Calculated properties

Crystal & Space group & System & Method & Remark & Result & experiment \\
\hline
Cs2BaInBi2 & Pmc21 & - & r2SCAN+rVV10 & - & first-neighbor distance r(In–Bi) 3.13 Å; first-neighbor distance r(Ba–Bi) 3.54 Å; first-neighbor distance r(Cs–Bi) 3.71 Å; first-neighbor distance r(Cs–In) 3.93 Å & - \\
B19 RhMo & - & biaxially strained by +1% in the (100) plane & SCAN & - & theoretical band gap 0.0 eV & unstrained RhMo (phase not stated): band gap 0 eV (a metal, no gap) \\
silver gallium disulfide (AgGaS$_2$) & Pna2$_1$ & - & DFT (r2SCAN) & - & rms vibrational amplitude of Ag in the a direction at 298 K 0.174 Å; r.m.s. amplitude of vibration of silver parallel to the b axis at 298 K 0.166 Å; r.m.s. amplitude of thermal vibration of Ag along the c-axis at T = 298 K 0.154 Å; rms vibrational amplitude of Ga in the a direction at 298 K 0.105 Å; r.m.s. amplitude of vibration of gallium parallel to the b axis at 298 K 0.104 Å; r.m.s. amplitude of thermal vibration of Ga along the c-axis at T = 298 K 0.103 Å & - \\
minium (trilead tetraoxide) & - & - & hybrid DFT (HSE06) & - & theoretical smallest direct gap 2.16 eV; theoretical E$_g$^SOC 2.04 eV; theoretical min. direct gap (incl. SOC) 2.08 eV & band gap 2.1 eV (diffuse reflectance spectroscopy) \\
Hg2Cd2ZnSe5 & I-4m2 & Cd vacancy & hybrid DFT (HSE06) & further charges may be stable & transition level (+2/0) above E$_v$ 0.38 eV; transition level (+2/0) below E$_c$ 0.40 eV; transition level (0/-2) above E$_v$ 0.46 eV; transition level (0/-2) below E$_c$ 0.33 eV & - \\
Rh$_2$TbB$_2$C & I4/mmm & - & DFT (r2SCAN) & - & formation energy per atom -0.7 eV atom⁻¹ & - \\
rhombohedral YOF(0001) on a tetragonal Bi$_2$O$_2$Se(101) substrate & - & - & r2SCAN+rVV10 with HSE06 band edges & - & valence band offset of YOF with respect to Bi$_2$O$_2$Se -2.88 eV & - \\
CePbOS$_2$ & P4/nmm & - & DFT (r2SCAN) & - & first-neighbor distance r(Ce–O) 2.34 Å; first-neighbor distance r(Pb–S) 2.74 Å & - \\
V$_3$GeC & Cmcm & - & r2SCAN+rVV10 & - & mean atomic volume 12 Å³ per atom & - \\
PtY$_6$As$_2$Te$_3$ & C2/m & - & r2SCAN+rVV10 & - & real part of the relative permittivity at 633 nm 5.8; optical dielectric constant (imaginary part, 633 nm) 4.5 & - \\
TaHfMg$_3$La$_3$O$_{12}$ & P1 & - & DFT (r2SCAN) & - & formation energy per atom -3.4 eV atom⁻¹ & - \\
In4Se3 & Pnnm & - & r2SCAN+rVV10 and r2SCAN & - & electron–LO-phonon coupling constant α$_e$ 0.440; electron polaron binding energy 7.0 meV; electron effective mass including polaronic renormalisation 0.13 m_e; hole Fröhlich coupling constant 0.903; h⁺ polaron binding energy 15 meV; average longitudinal optical (LO) phonon energy 16 meV & - \\
SnNi$_2$LaSb & P4/nmm & - & DFT (r2SCAN) & - & unscreened Drude plasma energy 3.84 eV; minimum unscreened plasma energy over polarizations 2.74 eV; lowest plasmon excitation energy 14.41 eV; plasmonic quality factor −ε$_1$/ε$_2$ at 633 nm 0.04; total solar absorptance of an opaque surface 46 %; VLT (10 nm film) 33 % & - \\
TiHfAs & Pnma & - & DFT (r2SCAN) & - & formation energy per atom -1.0 eV atom⁻¹ & - \\
Nb3InBi & P4/nmm & - & r2SCAN+rVV10 & - & density 9.43 g/cm³; formation energy with respect to competing phases 34 meV per atom; E$_{coh}$ 5.16 eV atom⁻¹; density of states at the Fermi level 0.62 per eV per atom & - \\
GaIr$_2$Ni$_5$Si$_2$ & P4/mbm & - & DFT (r2SCAN) & - & gallium electric field gradient (V$_{zz}$) -8.95 ×10²¹ V/m²; quadrupole asymmetry parameter for gallium 0.00; Ga NQCC (absolute value) 37.0 MHz; highest nuclear quadrupole resonance frequency of gallium 18.5 MHz; silicon electric field gradient (V$_{zz}$) 1.26 ×10²¹ V/m² & - \\
Ba$_2$BO$_3$I & P$\bar{3}$m1 & - & DFT (r2SCAN) & - & formation energy per atom -2.9 eV atom⁻¹ & - \\
Si(110)/Gd$_3$Si$_5$ interface, with Se segregated at the interface & - & - & DFT (r2SCAN) & - & interfacial energy σ 0.72 J/m2 & - \\
MoSnCa$_2$O$_6$ & P2$_1$/c & - & DFT (r2SCAN) & - & rms vibrational amplitude of Mo in the a direction at 298 K 0.056 Å; r.m.s. amplitude of vibration of molybdenum parallel to the b axis at 298 K 0.053 Å; r.m.s. amplitude of thermal vibration of Mo along the c-axis at T = 298 K 0.055 Å; rms vibrational amplitude of O in the a direction at 298 K 0.080 Å; r.m.s. amplitude of vibration of oxygen parallel to the b axis at 298 K 0.081 Å; r.m.s. amplitude of thermal vibration of O along the c-axis at T = 298 K 0.084 Å & - \\
C15 HfMo$_2$(100) on an orthorhombic AlInN$_2$(010) [wurtzite (10-10)] substrate & - & - & r2SCAN+rVV10 & this method failed a lab check: work of separation & W$_{sep}$ 3.78 J/m2 & - \\
Mn2FePd5 & I4/mmm & - & DFT (r2SCAN) & - & μ_Mn 4.12 μ_B; μ_Fe -3.48 μ_B & - \\
Pd$_7$SbP$_2$ & I4/mmm & - & DFT (r2SCAN) & - & electronic density of states N(E$_F$) with SO coupling 0.49 per eV per atom & - \\
PuCe$_2$Sr$_3$N$_6$ & C2/m & - & DFT (r2SCAN) & - & formation energy per atom -1.4 eV atom⁻¹ & - \\
Co$_3$Cr & Pm$\bar{3}$m & - & hybrid DFT (HSE06) & - & theoretical band gap 0.0 eV & - \\